(111)-oriented InMoO₄ surface (Cmmm, no. 65), terminated by O over O and InMo
functional: r2SCAN+U
energy of occupied surface states above the valence band maximum: 0.18 eV
isotropic part of the surface stress tensor (positive for tension): 1.1 N/m

GaP2O6F (C2/c), (110) surface, ending in O over PO
functional: r²SCAN
energy of occupied surface states above the valence band maximum: 1.35 eV
lowest empty surface level below the bottom of the conduction band: 0.13 eV
isotropic part of the surface stress tensor (positive for tension): 0.0 N/m

(001)-oriented CaFeGaO₄ surface (Cmcm, no. 63), terminated by half a plane of CaO₂ over FeGaO₂, CaO₂, FeGaO₂, CaO₂, FeGaO₂, CaO₂ and FeGaO₂
functional: r2SCAN+U
energy of occupied surface states above the valence band maximum: 0.18 eV
lowest empty surface level below the bottom of the conduction band: 0.66 eV
isotropic part of the surface stress tensor (positive for tension): 1.0 N/m

(101̄2)-oriented calcium hexafluoroplatinate surface (P3̄1c, no. 163), terminated by 2 F over 2 F
functional: r²SCAN
energy of occupied surface states above the valence band maximum: 0.49 eV
lowest empty surface level below the bottom of the conduction band: 0.36 eV
isotropic part of the surface stress tensor (positive for tension): 1.1 N/m

CaAgGe2O6 (C2/c), (010) surface, ending in 2 O over Ag
functional: r²SCAN
energy of occupied surface states above the valence band maximum: 0.13 eV
isotropic part of the surface stress tensor (positive for tension): 0.6 N/m

berthierite (FeSb₂S₄), (102)-oriented surface, terminated by Sb over S
functional: r²SCAN
energy of occupied surface states above the valence band maximum: 0.25 eV
lowest empty surface level below the bottom of the conduction band: 0.15 eV
isotropic part of the surface stress tensor (positive for tension): 0.2 N/m

(101)-oriented RbMnF₄·H₂O surface (C2/c, no. 15), terminated by H (out of FH) over Rb, F (out of FH) and O
functional: r2SCAN+U
energy of occupied surface states above the valence band maximum: 0.12 eV
isotropic part of the surface stress tensor (positive for tension): -0.2 N/m

(001)-oriented KNOF₂ surface (Pnma, no. 62), terminated by O over K
functional: r²SCAN
energy of occupied surface states above the valence band maximum: 0.21 eV
isotropic part of the surface stress tensor (positive for tension): 0.0 N/m

Ba2Cu2ThS5 (C2/m), (100) surface, ending in Ba over S
functional: r²SCAN
energy of occupied surface states above the valence band maximum: 0.16 eV
isotropic part of the surface stress tensor (positive for tension): 0.0 N/m